Calculated properties

Ba2LaVO6 in Cmc21
functional: r²SCAN
remark: without LO-TO splitting
highest Γ-point phonon frequency: 839 cm⁻¹

rhombohedral U$_2$La$_2$RaO$_{10}$ in R$\bar{3}$m
functional: r²SCAN
net magnetic moment μ: 0.00 Bohr magnetons per atom

rock-salt germanium(II) telluride in Fm$\bar{3}$m, (100) facet, slab thickness = 18.0 Å
functional: RPBE
remark: doubtful: the cells may differ in a second way, such as a distortion that only some of them made, so their differences needn't come from the stated change
surface IP: 4.21 eV

tetragonal tantalum monoarsenide in I4$_1$md
functional: PET-OMAD-S (machine-learned potential)
compression modulus: 179 GPa

double perovskite RhZnLa$_2$O$_6$
functional: r²SCAN
remark: the magnetic order is undecided
net magnetic moment μ: 0.10 Bohr magnetons per atom

orthorhombic FeZrSb in Pnma
functional: r²SCAN
ΔE$_f$: -0.43 eV atom⁻¹

rhombohedral ZnSiAsBi in R3m
functional: GGA-PBEsol
density of states N(E) averaged over approximately E$_F$ ± 0.4 eV: 0.080 states/eV per atom

PaXeF7 in P1
functional: r2SCAN+D4
computed band-gap energy: 3.73 eV

skutterudite RuSb$_3$
functional: r²SCAN
remark: the magnetic order is undecided
largest atomic magnetic moment: 0.06 Bohr magnetons
saturation magnetic polarisation J$_s$: 0.01 T
absolute spin polarisation at the Fermi level: 2 %
lowest energy among non-FM spin configurations, referenced to FM: 0.0 meV per magnetic atom

monoclinic K$_5$Sb$_4$ in C2/m
functional: r²SCAN
V/N: 39.9 Å³ per atom

trigonal BeCuScP$_2$ in P3m1
functional: r²SCAN
current spin polarisation (positive for majority spin): 0.0 %

rhombohedral Au$_4$K$_3$ in R$\bar{3}$m, compare: mixture
functional: LDA
V$_{LDA}$: 27.43 Å³ per atom
LDA-calculated formation enthalpy ΔH$_f$ at 0 K: -0.258 eV atom⁻¹